Formula & Symmetry & System & Functional & Harmonic vibrational heat capacity at T = 298 K using a machine-learning force field (MLFF) [J/(mol K)] \\
\hline
monoclinic CsVWO$_6$ (cesium vanadium tungsten oxide) & Cc & - & a learned potential, harmonic, at constant volume, without any electrons' part, on a structure that the potential relaxed and DFT didn't & 167.4 \\
orthorhombic ScTa$_6$Ge (scandium tantalum germanide) & Cmcm & - & PET-MAD, harmonic, at constant volume, on a structure that the potential relaxed and DFT didn't & 192.8 \\
tetragonal Ag$_2$MgSnS$_4$ (silver magnesium tin sulfide) & P$\bar{4}$2m & - & a learned potential, harmonic, at constant volume, without any electrons' part, on a structure that the potential relaxed and DFT didn't & 180.8 \\
orthorhombic GeTa$_2$O$_7$ & Pnma & - & PET-MAD, harmonic, at constant volume, on a structure that the potential relaxed and DFT didn't & 184 \\
Sr2ZnMoO6 & I4/m & - & a learned potential, harmonic, at constant volume, without any electrons' part, on a structure that the potential relaxed and DFT didn't & 200 \\
monoclinic Cr$_2$IrSe$_5$ (chromium iridium selenide) & P2$_1$/m & - & PET-OMat, harmonic, at constant volume, on a structure that the potential relaxed and DFT didn't & 188.0 \\
hexagonal FeZn$_3$ intermetallic & P6$_3$/mmc & - & a learned potential, harmonic, at constant volume, without any electrons' part, on a structure that the potential relaxed and DFT didn't & 94.8 \\
tetragonal Ni$_{11}$BeGe$_4$ (nickel beryllium germanide) & I4$_1$/amd & element: Be & a learned potential, harmonic, at constant volume, without any electrons' part, on a structure that the potential relaxed and DFT didn't & 365 \\
monoclinic K$_2$Mg$_3$S$_4$ (potassium magnesium sulfide) & P2/c & element: K & a learned potential, harmonic, at constant volume, without any electrons' part, on a structure that the potential relaxed and DFT didn't & 202.5 \\
triclinic POF$_7$ & P1 & - & a learned potential, harmonic, at constant volume, on a structure that the potential relaxed and DFT didn't & 160.2 \\
orthorhombic CaPtOF$_2$ & Pmm2 & - & PET-OMat, harmonic, at constant volume, on a structure that the potential relaxed and DFT didn't & 106.0 \\
triclinic PdZrO$_3$ (palladium zirconium oxide) & P$\bar{1}$ & - & PET-MAD, harmonic, at constant volume, on a structure that the potential relaxed and DFT didn't & 95.0 \\
monoclinic CaTi$_2$O$_5$ (calcium titanium oxide) & C2/c & - & a learned potential, harmonic, at constant volume, without any electrons' part, on a structure that the potential relaxed and DFT didn't & 148.0 \\
orthorhombic Mg$_3$NiSb (magnesium nickel antimonide) & Pbam & - & PET-OMat, harmonic, at constant volume, on a structure that the potential relaxed and DFT didn't & 117.5 \\
Ti3N2 & Immm & - & a learned potential, harmonic, at constant volume, without any electrons' part, on a structure that the potential relaxed and DFT didn't & 91.5 \\
orthorhombic CaSc$_2$O$_4$ (calcium scandium oxide) & Pnma & - & a learned potential, harmonic, at constant volume, on a structure that the potential relaxed and DFT didn't & 134.4 \\